First-principles data

1. BaRuO2N (Imma): DFT (r2SCAN) unit cell volume 257.4 Å³, number of formula units Z 4, volume per atom 12.87 Å³
2. NaTlSSe (#24): hybrid DFT (HSE06) unit cell volume 480.1 Å³, number of formula units Z 4, volume per atom 30.01 Å³
3. BeO (#87): WC unit cell volume (Z = 8) 130.5 Å³
4. Sn4S2SeTe (#47): DFT-LDA unit cell volume 205.6 Å³, number of formula units Z 1
5. InGaAl2P4 (#156): GFN1-xTB (tight binding) unit cell volume (8 atoms) 182.6 Å³
6. fluorite-type ScH2 (#225): DFT (r2SCAN) unit cell volume 108.1 Å³, number of formula units Z 4
7. CaEu2UN4 (#139): DFT (r2SCAN) unit cell volume 251.7 Å³, number of formula units Z 2
8. K3CeNp2S6 (#12): r2SCAN+rVV10 unit cell volume 655.9 Å³, number of atoms in the cell 24